Simulation summary

[vdW-DF3-opt2] HfZr2Se3Te3, Te-site As (AsTe) (site 3 of 3) in a sheet, 1 in 9: N(E) within ~0.4 eV of E_F = 0.183 states/eV per atom
[DFT (LDA)] BaSrNi2Zn2Si4 in C222: N(E) within ~0.4 eV of E_F = 0.503 states/eV per atom
[DFT (PBEsol)] WCo8 in I4/mmm, #139: N(E) within ~0.4 eV of E_F = 1.263 states/eV per atom, spin polarization near E_F = -43.76 %, largest local spin magnetic moment μ_spin = 1.287 μB
[hybrid DFT (HSE06)] MnFeSi2 in Fm-3m, #225, Mn-site Re (ReMn), 1 in 8: N(E) within ~0.4 eV of E_F = 0.452 states/eV per atom
[DFT (r2SCAN)] MgSc3Fe8 in R3m, #160, neutral Fe monovacancy (VFe) (site 3 of 4), 36-atom cell: N(E) within ~0.4 eV of E_F = 0.777 states/eV per atom, spin polarization near E_F = -37.05 %, total spin moment m_s of the cell = 42.66 μB, largest local spin magnetic moment μ_spin = 2.352 μB
[DFT (r2SCAN)] CaRu2BGe2 in P4/mmm, #123, neutral B monovacancy (VB), 24-atom cell: N(E) within ~0.4 eV of E_F = 0.306 states/eV per atom
[DFT (PBEsol)] Zr4SiC2 in Cmcm, #63: N(E) within ~0.4 eV of E_F = 0.496 states/eV per atom, G_H = 100.5 GPa, polycrystalline Young's modulus (Hill) = 252.4 GPa, polycrystalline Poisson's ratio ν (Hill average) = 0.255, polycrystalline longitudinal sound velocity = 6.979 km/s, polycrystalline transverse sound velocity = 4.000 km/s
[DFT (r2SCAN)] V18CuNi2P3 in P3, #143: N(E) within ~0.4 eV of E_F = 1.036 states/eV per atom, V6NiP–V6CuP mixing energy (P3 endmembers as reference) = -0.864 meV atom⁻¹